Simulation summary

[HSE06] MnSeO4 in Cmcm: calculated bandgap = 3.7 eV